Pb2Eu2O7 pyrochlore by r2SCAN -> magnetisation 0.89 T
tetragonal Cu2CdGeSe4, Cu(Cd) by r2SCAN with HSE06 band edges -> transition level above valence band (0/-1) 0.05 eV, transition level below conduction band (0/-1) 0.80 eV
trigonal Tl3AcOs2O9 [No. 164] by r2SCAN -> states at the Fermi level 0.42 per eV per atom
rhombohedral Ag3NSeO3 [No. 161], Ag(i), in equilibrium with the phases into which the crystal would decompose by r2SCAN with HSE06 band edges -> formation energy with Fermi level in mid gap 1.04 eV
tetragonal BaWO4, at 600 K by r2SCAN -> median free path (heat carriers) 9.6 nm, median speed (heat carriers) 1.9 km/s, median lifetime (heat carriers) 4.1 ps
orthorhombic Sn6SSe3Te2 [No. 25], on the lattice of Pb6SSe3Te2 by r2SCAN -> mean distance to the nearest neighbour 2.897 Å, mean distance from the Sn site to its 6 nearest neighbours 3.152 Å
SnBi3 [Pmm2] by r2SCAN+rVV10 -> absorption of a small sphere in water (400 to 700 nm) 6.4 μm²/μm³, absorption of a small sphere in water (700 to 1350 nm) 1.7 μm²/μm³
triclinic C20H14Br2O2 [No. 2] by r2SCAN+rVV10 shifted to the HSE06 gap -> onset of direct absorption at 1 per μm 3.97 eV, computed onset above band gap 0.09 eV, onset of direct absorption at 10 per μm 4.12 eV, direct absorption at 589 nm 0.00 per μm, efficiency of an ideal solar cell 0.5 μm thick by direct absorption 0.0 %
monoclinic La2N2Se [No. 15] by r2SCAN -> mean phonon frequency (La) 123 cm-1, mean phonon frequency (N) 459 cm-1, mean phonon frequency (Se) 135 cm-1
La4N2Te3 [Pnma] by HSE06 -> computed band gap 1.44 eV
orthorhombic Mg11Ni4Sn9 [No. 65] by r2SCAN -> computed band gap with spin-orbit coupling 0.00 eV
rhombohedral Cr2Hf2C3 [No. 160], +2% biaxial strain in the (10-10) plane, other dimensions held by PET-OMat-S (machine-learned potential) -> energy relative to the unstrained cell 12.51 meV/atom, mean in-plane stress, positive in tension 7.981 GPa